Formula; Space group; Case; Method; Result; lab value
Ga2CuAuO4; #187; under an applied pressure of 4 GPa; PBEsol+D3(BJ); lowest zone-centre optic mode frequency (negative when imaginary) 21.22 cm⁻¹; -
LiInSe2; I-42d; on the lattice of LiGaSe2; r²SCAN+D4; "lowest zone-centre optic mode frequency (negative when imaginary) 54.77 cm⁻¹; one-third of the trace of the high-frequency dielectric tensor 5.545; n∞ (orientational average) 2.355; birefringence (ne − no) 0.009"; LiInSe2 (Pna21): refractive index = 2.5228 (single crystal, at 500 nm, least principal value, as-grown crystal, n_X)
HfBa2O4; #139; cell parameters taken from Ba2GeO4; PBEsol; "lowest zone-centre optic mode frequency (negative when imaginary) 110.4 cm⁻¹; one-third of the trace of the high-frequency dielectric tensor 4.610; n∞ (orientational average) 2.147; birefringence (ne − no) 0.043"; -
K2PbCl6 (potassium hexachloroplumbate); #164; -; PET-OMat-S (machine-learned potential); lowest zone-centre optic mode frequency (negative when imaginary) -50.32 cm⁻¹; -
Pd2MgCa2; #71; (001) in-plane biaxial strain of +1.6%; r2SCAN; lowest zone-centre optic mode frequency (negative when imaginary) 96.18 cm⁻¹; -
O; Cmcm; at 1.5 GPa; rVV10; lowest zone-centre optic mode frequency (negative when imaginary) 125.0 cm⁻¹; -
ZrHfY4N6; #12; (001) in-plane biaxial strain of -3.6%; PET-MAD-S 1.6 (machine-learned potential); lowest zone-centre optic mode frequency (negative when imaginary) 124.2 cm⁻¹; -
tetragonal CuSrO2; -; +2.25% strain along [100], no Poisson relaxation; PET-OMAD-S (machine-learned potential); lowest zone-centre optic mode frequency (negative when imaginary) 139.4 cm⁻¹; -
W3Mo2V; #123; cell parameters taken from VNb2W3; HSE06; lowest zone-centre optic mode frequency (negative when imaginary) 83.00 cm⁻¹; -
KCN (potassium cyanide); #62; -; HSE06; lowest zone-centre optic mode frequency (negative when imaginary) 18.05 cm⁻¹; -
Ag3Sc2Mg2; #166; -; PBEsol; "lowest zone-centre optic mode frequency (negative when imaginary) 65.49 cm⁻¹; ρab (phonon-limited, 300 K) 33.98 micro-ohm cm; phonon-limited resistivity along the c axis at 300 K 20.76 micro-ohm cm; electron-phonon interaction constant lambda 0.267; mean free path of electrons at 300 K 6.990 nm"; -
Be4SO3; #38; (001) in-plane biaxial strain of +1%; r²SCAN+D3(BJ); "lowest zone-centre optic mode frequency (negative when imaginary) 142.3 cm⁻¹; one-third of the trace of the high-frequency dielectric tensor 3.643; n∞ (orientational average) 1.909"; -
GaS (gallium(II) sulfide); #58; +2% strain applied along the [100] axis; PBEsol; "lowest zone-centre optic mode frequency (negative when imaginary) 62.67 cm⁻¹; one-third of the trace of the high-frequency dielectric tensor 7.278; n∞ (orientational average) 2.698"; "unstrained GaS (P63/mmc): refractive index = 2.715 (at 633 nm); unstrained GaS (hexagonal, P63/mmc): electronic permittivity = 5.3 (along c)"
AgCuSb; #129; -; HSE06; lowest zone-centre optic mode frequency (negative when imaginary) 57.88 cm⁻¹; -
NaTlBa2Br6; R3; -; r2SCAN; "lowest zone-centre optic mode frequency (negative when imaginary) 33.71 cm⁻¹; one-third of the trace of the high-frequency dielectric tensor 2.958; n∞ (orientational average) 1.720; birefringence (ne − no) -0.021"; -
Cr2ZrSiC4; #156; -; r2SCAN; lowest zone-centre optic mode frequency (negative when imaginary) 91.19 cm⁻¹; -
Ga4P2AsSb; #25; -; PET-MAD-S 1.6 (machine-learned potential); "lowest zone-centre optic mode frequency (negative when imaginary) 64.39 cm⁻¹; κl,avg (300 K) 26.12 W m⁻¹ K⁻¹; directionally averaged lattice thermal conductivity at 300 K without isotope scattering 26.74 W m⁻¹ K⁻¹"; -
AlMnMo; #107; -; HISS; lowest zone-centre optic mode frequency (negative when imaginary) 258.5 cm⁻¹; -
LuTaO4; I41/a; -; SevenNet-0+D3(BJ) (machine-learned potential); lowest zone-centre optic mode frequency (negative when imaginary) 71.00 cm⁻¹; -
GaIn3NSb3; #160; -; PET-MAD-S 1.6 (machine-learned potential); lowest zone-centre optic mode frequency (negative when imaginary) 27.53 cm⁻¹; -
Co2Ca2BSi; #71; -3% (100) biaxial strain, out-of-plane dimension fixed; PBEsol; lowest zone-centre optic mode frequency (negative when imaginary) 105.2 cm⁻¹; -
K3SH; #221; -; LDA; lowest zone-centre optic mode frequency (negative when imaginary) 44.50 cm⁻¹; -
Cd3ZnSr2Ge2Si2; #5; -; PET-OMat-S (machine-learned potential); lowest zone-centre optic mode frequency (negative when imaginary) 12.90 cm⁻¹; -
Ag2GeTe2O; #36; -; PBEsol; lowest zone-centre optic mode frequency (negative when imaginary) 30.06 cm⁻¹; -